First-principles data

compound & space group & system & functional & surface ionization energy [eV] \\
\hline
BiSbTe3 & P21/m & 2D sheet, 2 layers & rev-vdW-DF2 & 5.12 \\